DFT results

According to HSE06, Cs2BiSbS4 [P3m1] (superlattice with a 3 + 3 repeat) has a density of 5.034 g/cm³, a mean distance to the nearest neighbour of 2.981 Å, a lattice constant a of 4.127 Å, a lattice constant c of 48.62 Å, a mean distance from Bi to its 6 nearest neighbours of 2.846 Å and a mean distance from Sb to its 6 nearest neighbours of 2.802 Å. At the optB86b-vdW level, Ge2Se3 [P21/c] shows a density of 4.87 g/cm³ and an energy above competing phases of 91 meV/atom.